Calculations on Al3CsO5 (C2/c) with r2SCAN yield a volume of the unit cell (Z = 8) of 1182 Å³. Calculations on As4La2MgRh3 (P-4m2) with r2SCAN yield a volume of the unit cell of 194.0 Å³, a number of atoms in the cell of 10 and a volume per atom of 19.40 Å³.